Simulation summary

compound	symmetry	method	result
Li6FeB4O10	P-1	PBE+U	conventional cell volume 205.0 Å³; number of formula units Z 1; volume per atom 9.760 Å³
EuSeO3	#62	DFT (r2SCAN)	unit cell volume (20 atoms) 297.6 Å³
rock-salt CsF	Fm-3m	DFT (PBEsol)	unit cell volume (8 atoms) 211.8 Å³; volume per atom 26.48 Å³
potassium zirconium nitride KZr5N6	#166	DFT (r2SCAN)	cell volume V (hexagonal axes, 36 atoms) 472.0 Å³; volume per atom 13.11 Å³
hafnium titanium chromium carbide Hf2TiCrC4	#12	DFT (r2SCAN)	unit cell volume (16 atoms) 176.1 Å³
Pd2Cu2Zn3Sn	Fmmm	DFT (PBEsol)	unit cell volume 453.8 Å³; number of formula units Z 4
rubidium lead nickel fluoride Rb3Pb2NiF9	#164	r2SCAN+U	unit cell volume 278.7 Å³; number of atoms in the cell 15
zirconium niobium oxide ZrNbO4	#115	DFT (r2SCAN)	unit cell volume 65.56 Å³; number of formula units Z 1; volume per atom 10.93 Å³
intermetallic Co6RhIr	#187	DFT (r2SCAN)	cell volume V 93.68 Å³; number of formula units Z 1; volume per atom 11.71 Å³
olivine-type MnCaGeO4	-	r2SCAN+U	unit cell volume (28 atoms) 377.2 Å³; volume per atom 13.47 Å³
chalcopyrite silver aluminum telluride	-	PET-OMat-S (machine-learned potential)	unit cell volume (16 atoms) 503.5 Å³
intermetallic Sr2CaAl7	#115	hybrid DFT (HSE06)	unit cell volume 246.5 Å³; number of formula units Z 1
magnesium mercury cadmium sulfide MgHg2CdS4	#121	HSEsol	unit cell volume 387.2 Å³; number of atoms in the cell 16; volume per atom 24.20 Å³
ZnGeN2	Ima2	DFT (PBEsol)	cell volume 213.8 Å³; number of atoms in the cell 16
tetragonal barium molybdate	-	DFT (r2SCAN)	unit cell volume (Z = 4) 402.2 Å³; volume per atom 16.76 Å³
K2TlSbS3	Cm	r2SCAN+rVV10	volume of the conventional unit cell (Z = 2) 401.9 Å³; volume per atom 28.71 Å³
intermetallic Ta6Mo	#12	EAM (force field)	unit-cell volume (14 atoms) 246.8 Å³
rock-salt magnesium selenide	-	DFT (PBEsol)	cell volume 161.7 Å³; number of formula units Z 4
scandium nickel boride ScNi12B6	#36	DFT (r2SCAN)	cell volume (76 atoms) 741.0 Å³
hafnium zirconium oxide HfZr3O8	#65	r2SCAN+D3(BJ)	volume of the conventional unit cell 305.0 Å³; number of formula units Z 2
intermetallic BaAu	#194	SG4	unit cell volume 133.1 Å³; number of formula units Z 2; volume per atom 33.29 Å³
BaCuSi	P63/mmc	DFT (r2SCAN)	conventional cell volume (Z = 2) 152.2 Å³
copper sulfate	#216	PBE+D3(BJ)	unit-cell volume (Z = 4) 485.2 Å³
rock-salt scandium nitride	#225	DFT (PBEsol)	unit cell volume 88.98 Å³; number of formula units Z 4